1. Y3Re (Pnma): r²SCAN V/N 27.1 Å3/atom
2. BaYCuSe3 (barium yttrium copper selenide) (Cmcm, No. 63): HSE06 calculated band gap Eg 1.77 eV
3. WS2 with 25% MoS2, doped with 10^16.8 cm⁻³ Ta, grown at 800 °C with anion share 1 and 10^−4 bar of hydrogen, annealed at 675 °C: r2SCAN (remark: hydrogen from H2 or its compound with the anion, whichever gives it the lower chemical potential; in holes, at the solubility limit) base-10 logarithm of the doping limit per cm³ 20.34
4. YB4 (yttrium tetraboride) (P4/mbm, No. 127), (100) facet, 7.1 Å slab: r²SCAN calculated band gap Eg 0.00 eV; vs expt.: bulk YB4 (tetragonal, P4/mbm): band gap 0 eV (a metal, no gap)